Calculated properties

Within r2SCAN, Ca2CeS4 [Pbam, orthorhombic] is found to have an average volume per atom of 25 Å³ per atom.

Sr4Cu2O7 [P21/c, monoclinic] was studied in r2SCAN with HSE06 band edges, where its p-type Fermi-level pinning energy relative to the valence band maximum equals 0.80 eV and its n-type pinning energy below the conduction band minimum equals -0.73 eV.

CaVO3 [P-1, triclinic] was studied in r2SCAN+U, where its Curie transition temperature equals 30 K, its mean-field estimate of the ordering temperature equals 78 K, its Weiss temperature θ_W equals 78 K, its total magnon bandwidth W_mag equals 77 meV, its spin-wave stiffness constant D equals 29 meV Å² and its magnetic exchange stiffness (A_ex) equals 0.20 pJ/m.

Sn2GeSe3 [P3m1, trigonal] (+1.6% biaxial strain in the (11-20) plane, other dimensions held) was studied in PBEsol, where its lowest optical phonon frequency at Γ (imaginary shown as negative) equals 18.57 cm-1.

Within PET-MAD-S 1.6 (machine-learned potential), C substituting for Sn (site 1 of 2) in Si2GeSn [R3m] (1 in 8) is found to have a substitutional energy of 1.6 eV.

Within r2SCAN+SOC, Hf3O [R-3c, rhombohedral] is found to have an average volume per atom of 17 Å³ per atom.

LaAuTe2 [Pbcm, orthorhombic] was studied in r2SCAN+rVV10, where its rms vibrational amplitude of La in the a direction at 298 K equals 0.109 Å, its rms vibrational amplitude of La in the b direction at 298 K equals 0.099 Å, its root mean square atomic displacement (La, ∥ c, 298 K) equals 0.112 Å, its rms vibrational amplitude of Au in the a direction at 298 K equals 0.147 Å, its rms vibrational amplitude of Au in the b direction at 298 K equals 0.152 Å and its root mean square atomic displacement (Au, ∥ c, 298 K) equals 0.121 Å.

Within r2SCAN+U shifted to the HSE06 gap, MgMnSiO4 olivine is found to have a long-wavelength index of refraction of 1.70, a clamped-ion dielectric permittivity ε(∞) of 2.89, an index of refraction at 589 nm of 1.72, a static electronic birefringence of 0.004, a birefringence at 589 nm of 0.005 and an Abbe value of 59.

Within r2SCAN, LaAlTa2O8 [P2, monoclinic] is found to have a computed band gap of 4.1 eV.

CaMg2S3 [P-3m1] was studied in r2SCAN, where its ratio of bulk modulus to shear modulus equals 1.49, its longitudinal wave velocity equals 7.22 km/s, its transverse wave speed c_T equals 4.30 km/s, its v_m equals 4.76 km/s, its θ_Debye equals 527 K and its minimum lattice contribution to the thermal conductivity equals 1.2 W m⁻¹ K⁻¹.

Within r2SCAN, Tl3LuCd4Zn6Mn2Sc2S18 [P-3m1] is found to have a net spin moment of 0.0 Bohr magnetons per atom.

Within r2SCAN, BaMgAu2Al [I-4m2, tetragonal] is found to have a density of states at the Fermi energy including spin-orbit interaction of 0.45 per eV per atom.

Cd2HgZn2Te5 [I-4m2, tetragonal] was studied in r2SCAN, where its m_e* equals 0.08 mₑ.

Li2MgZrTe4 [P2/m, monoclinic] was studied in r2SCAN+rVV10, where its hole effective mass along the b axis equals 0.21 mₑ, its hole effective mass along a equals 0.42 mₑ and its hole effective mass perpendicular to the ab plane equals 2.0 mₑ.

Within r2SCAN, La6AuZn2 [Fmmm, orthorhombic] is found to have a volume magnetization μ_0M of 0.14 T and a spin polarization at E_F of -3 %.

MoPd3 [I4/mmm] was studied in r2SCAN, where its site-resolved magnetic moment (Mo) equals 0.50 μ_B.

Within r2SCAN, Sr4InGe3 [Pmm2] is found to have a worst-axis ρ_0λ of 746 ×10⁻¹⁶ Ω m².

Li2Tl2STe3 [C2] (+1% biaxial strain in the (001) plane, other dimensions held) was studied in GW (G0W0@r2SCAN), where its computed band gap equals 1.5 eV.

InGa2N3 [Cmc21] (start: HSE06) was studied in GW (G0W0@HSE06), where its computed band gap equals 2.7 eV.

Within r2SCAN, Y4Al2P [C2/m] is found to have a C11 of 70.3 GPa, a C12 of 60.5 GPa, a C13 of 42.8 GPa, a C22 of 72.5 GPa, a C23 of 57.3 GPa and a C33 of 119 GPa.

Ag3BrI2 [Imm2, orthorhombic] was studied in LDA, where its m_e* equals 0.16 mₑ.

Within r2SCAN, NbPd2Au [Pmmn, orthorhombic] is found to have a C44 of 73.7 GPa, a C55 of 55.0 GPa and a C66 of 42.9 GPa.

Within HSE06, N_O in BaTiO3 [Amm2, orthorhombic] (site 4e at 0.5 0.24 0.27) (remark: By its imaginary polar vibration the perfect crystal would distort at 0 K, and these numbers are for the undistorted form) is found to have a (+2/+3) level relative to the valence band maximum of 1.67 eV and a (+2/+3) level's depth below the conduction band minimum of 2.25 eV.

ZnTcF6 [R-3, rhombohedral] was studied in r2SCAN, where its conduction-band density-of-states effective mass equals 6.6 mₑ, its effective conduction band density of states (300 K) equals 4.2e+20 cm⁻³, its gap to the next-higher conduction band in the same spin channel equals 0.06 eV, its energy of the opposite-spin conduction band minimum above the CBM equals 0.91 eV, its hole effective mass equals 5.8 mₑ and its hole density-of-states effective mass equals 6.7 mₑ.

Ga3SiCN3 [Pmn21] was studied in r2SCAN, where its average volume per atom equals 11 Å³ per atom.

Pt2In3 [P-3m1] was studied in vdW-DF2, where its electronic density of states near the Fermi level (within about 0.2 eV) equals 0.353 states/eV per atom.

Te_Bi in Sr4BiI5 [C2/m, monoclinic] (in the growth that favours it most) was studied in r2SCAN+rVV10 with HSE06 band edges, where its defect formation enthalpy with the Fermi energy at midgap equals -0.45 eV.

R-3m CuRhO2(10-14) on P-3m1 TiS2(0001) was studied in r2SCAN+rVV10 with HSE06 band edges, where its valence band lineup (CuRhO2 measured from TiS2) equals -0.82 eV and its conduction band lineup (CuRhO2 measured from TiS2) equals 0.86 eV.

Within r2SCAN, AgPaSiO5 [C2/c, monoclinic] is found to have a formation energy relative to the convex hull of 32 meV atom⁻¹, a cohesive energy of the solid of 6.33 eV per atom, a crystal density of 6.14 g cm⁻³ and a formation energy E_f calculated with spin–orbit coupling (SOC) of -2.829 eV per atom.

Sr4Te3S [Pm-3m] was studied in vdW-DF3-opt1, where its m_e* equals 0.35 mₑ.

Within r2SCAN, SrAuScS3 [P21/m, monoclinic] (at 600 K) (remark: metallic, and in good metals electrons carry most of the heat; the lattice part leaves out scattering by electrons, so may be too high) is found to have an intragranular κ_lat along the a axis (grain size 100 nm) of 0.56 W m⁻¹ K⁻¹, an intragranular κ_lat along the b axis (grain size 100 nm) of 1.9 W m⁻¹ K⁻¹ and a phonon thermal conductivity in the c direction inside one 100 nm grain of 0.45 W m⁻¹ K⁻¹.

Within r2SCAN, K4Na2TeO6 [P21/c, monoclinic] is found to have an electron effective mass m_e* along the b direction of 0.43 mₑ, an electron mass 5° off the a-axis of 0.48 mₑ and an electron mass 5° off the ab-plane normal of 0.51 mₑ.